At the r2SCAN meta-GGA level, CuLaSe2 [No. 14] shows a bulk modulus B of 63 GPa. At the r2SCAN meta-GGA level, an O vacancy defect next to Al substituting for Ga (Vac_{O}–Al_{Ga}) in monoclinic gallium oxide (remark: Al_Ga–v_O(+2) has rearranged away from the named sites) shows a trap level Et − Ev (2+/0) of 1.89 eV. According to DFT (PBEsol), MgCdHg4Te6 [P3m1] (+1.5% biaxial strain in the (0001) plane) (remark: without LO-TO splitting) has a highest-frequency Γ mode without LO–TO splitting of 249 cm⁻¹. At the r2SCAN meta-GGA level, YScC3N6 [Cm] shows a strong-absorption edge at α = 10 × 10⁴ cm⁻¹ of 3.454 eV, a reflectivity at 589 nm of 17.13 %, a refractive index n (λ = 589 nm) of 2.412, a k at 589 nm of 0.000, a refractive index n (λ = 193 nm) of 1.970 and a k at 193 nm of 1.005.